Computed values

crystal & space group & case & functional & remark & result \\
\hline
TaMo2 & Fd-3m & on the lattice of TaCr2 & hybrid DFT (HSE06) & - & K$_0$ 555 GPa \\
FeBr$_2$ (iron(II) bromide) & P$\bar{3}$m1, trigonal & - & revPBE+D3 & D3 may have made this false & calculated E$_g$ 0.00 eV \\
Ti$_2$SiMoC$_4$ & C2/m, monoclinic & - & optB88-vdW & doubtful: it includes the strain energy of another functional's geometry & formation energy -0.28 eV per atom \\
Mn$_2$ZnN & C2/m, monoclinic & - & DFT (r2SCAN) & - & ħω_p 3.63 eV; rms band velocity at the Fermi level 5.54 ×10⁵ m/s; bulk resistivity × electron mean free path 21.9 ×10⁻¹⁶ Ω m²; lowest plasma frequency ω$_p$ 2.30 eV; ω$_p$,max 4.33 eV; best-axis ρλ 16.6 ×10⁻¹⁶ Ω m² \\
MgGeB$_2$O$_6$ & C2/c, monoclinic & - & DFT (r2SCAN) & - & K$_0$ 195 GPa \\
Eu3Ga2P4 & C2/c & - & DFT (r2SCAN) & - & density of states at the Fermi level 0.064 per eV per atom \\
Ca$_2$ScPd$_2$ & P4/mbm, tetragonal & - & DFT (r2SCAN) & - & EFG V$_{zz}$ (Ca) -2.11 ×10²¹ V/m²; calcium electric field gradient (EFG) asymmetry parameter 0.29; magnitude of C$_Q$(Ca) 2.09 MHz; frequency of the uppermost Ca NQR line 0.443 MHz; EFG V$_{zz}$ (Sc) 3.39 ×10²¹ V/m²; scandium electric field gradient (EFG) asymmetry parameter 0.00 \\
NbW$_2$Al & P4/mmm, tetragonal & - & DFT (r2SCAN) & - & V/N 16.1 Å³ per atom \\
MgMoO$_4$·H$_2$O & P$\bar{1}$, triclinic & V$_{O}$ defect, Wyckoff 2i, at 0.41 0.03 0.22 in direct coordinates & r2SCAN with HSE06 band edges & further charges may be stable & (+2/0) level relative to the valence band maximum 2.92 eV; (+2/0) level's depth below the conduction band minimum 2.77 eV \\
DyCuOSe & P4/nmm, tetragonal & (100) facet, 3.8 Å thick film & DFT (r2SCAN) & not the ground state & E$_{vac}$ − E$_F$ 4.35 eV \\
BaCu$_2$GaSe$_4$ & I$\bar{4}$2m, tetragonal & - & hybrid DFT (HSE06) & - & calculated E$_g$ 0.00 eV \\
InAlO$_3$ & Pnma, orthorhombic & - & DFT (r2SCAN) & - & high-frequency dielectric constant ε$_∞$ 3.98; lattice contribution to the static dielectric constant 16.3; index of refraction (n) 2.00; linear birefringence 0.027; sub-bandgap reflectance 0.110; electronic polarisability 5.82 Å³ per formula unit \\
Pb2TiO(SeO3)2ClF & P21 & - & DFT (r2SCAN) & - & nearest-neighbour bond length d(Se–O) 1.69 Å; nearest-neighbour bond length d(Ti–O) 1.81 Å; nearest-neighbour bond length d(Ti–F) 1.89 Å; nearest-neighbour bond length d(Pb–O) 2.52 Å; nearest-neighbour bond length d(Pb–Cl) 2.90 Å \\
Pd$_3$RhTe$_6$ & R3, rhombohedral & - & DFT (r2SCAN) & - & abs. cross section per particle volume (small sphere in water, 400–700 nm) 18 μm²/μm³; abs. cross section per particle volume (small sphere in water, 700–1350 nm) 5.8 μm²/μm³ \\
matlockite-type calcium hydride bromide & - & - & r2SCAN+rVV10 & - & basal-plane hole effective mass 2.7 mₑ; hole effective mass along the c axis 0.47 mₑ \\
V$_2$N (divanadium nitride) & Pnnm, orthorhombic & - & DFT (r2SCAN) & - & min. optical phonon freq. at Γ (imag. as negative) 201.1 cm^-1 \\
SrMg$_4$Au & Pmma, orthorhombic & - & DFT (r2SCAN) & - & intensity reflection coefficient at 450 nm 74 %; intensity reflection coefficient at 550 nm 73 %; intensity reflection coefficient at 633 nm 72 %; intensity reflection coefficient at 650 nm 73 % \\
Al$_2$Hf$_3$N$_5$ & R3m, rhombohedral & - & DFT (r2SCAN) & - & V/N 11.8 Å³ per atom \\
KCuAuBr6 & P1 & - & r2SCAN+U+rVV10 & - & V/N 31.3 Å³ per atom \\
Fe$_{11}$Co$_2$Pd$_3$ & Pm$\bar{3}$m, cubic & - & DFT (r2SCAN) & - & V/N 12.5 Å³ per atom \\
non-crystalline Si–Zr–O–N (30.8 at.% Si, 8.2 at.% Zr, 26.8 at.% O and 34.1 at.% N) & - & - & r2SCAN with HSE06's shift & a learned potential made the glass & calculated Tauc bandgap E$_g$ 3.533 eV; index of refraction at 633 nm 1.996 \\
C$_{16}$H$_{14}$F$_6$N$_4$O$_6$S$_2$Te$_2$ & P$\bar{1}$, triclinic & - & r2SCAN+rVV10 & - & mean Bader charge on fluorine atoms -0.67 e \\
TiIrPdAl & I$\bar{4}$m2, tetragonal & - & DFT (r2SCAN) & - & mean imaginary part of the interband dielectric function from 800 to 2500 nm 30 \\
CoIr$_2$Te$_6$ & C2/m, monoclinic & - & DFT (r2SCAN) & - & Co 3d orbital occupancy per atom 7.9; occupied Co 3d band center relative to the Fermi level -2.06 eV; Ir 5d orbital occupancy per atom 8.0; occupied Ir 5d band center relative to the Fermi level -3.15 eV; Te 5s orbital occupancy per atom 1.8; occupied Te 5s band center relative to the Fermi level -12.05 eV \\